First-principles data

Al₃AsInSb₃ (Cm) was studied in EV93, where its electron effective mass m* equals 0.17 m₀.

Within r²SCAN, In₄O₉Sc₂ (P3̄c1) is found to have a B/G of 2.50, a longitudinal wave speed c_L of 6.70 km/s, a transverse sound velocity of 3.43 km/s, a Debye sound velocity v_D of 3.84 km/s, a T_Debye of 493 K and a κ_min of 1.4 W/m-K.